Simulation summary

formula & space group & case & theory & median free path (heat carriers) [nm] & median speed (heat carriers) [km/s] & median lifetime (heat carriers) [ps] \\
\hline
Rb$_{2}$NaAl$_{3}$F$_{12}$ & P2$_{1}$/m, no. 11 & temp. 300 K & r²SCAN & 1.9 & 2.3 & 0.80 \\
Zn$_{2}$SnSiN$_{4}$ & Pmn2$_{1}$, no. 31 & temp. 600 K & r²SCAN & 150 & 3.5 & 33 \\